Calculated properties

molybdenum triselenide (Immm, #71)
functional: r²SCAN+rVV10
magnetic moment: 0.00 μB/formula unit

Ag2Cu3F8 (C2/m)
functional: r²SCAN+rVV10
magnetic moment: 3.00 μB/formula unit

Sc3MoO7 (C2221, #20)
functional: r²SCAN+U
remark: the magnetic order is undecided
magnetic moment: 1.00 μB/formula unit

TiZnAl2 (P4/mmm, #123)
functional: DFT-r2SCAN
magnetic moment: 0.00 μB/formula unit

K3CaY3Te7 (P3m1, #156)
functional: DFT-r2SCAN
magnetic moment: 0.00 μB/formula unit

CoPdNi4 (P3m1)
functional: HSEsol
remark: another spin order may be lower
magnetic moment: 5.23 μB/formula unit

Tl2NiI6 (C2/m, #12)
functional: r²SCAN+U+rVV10
magnetic moment: 0.14 μB/formula unit

TiNb2Re (Fm-3m)
functional: DFT-r2SCAN
magnetic moment: 0.00 μB/formula unit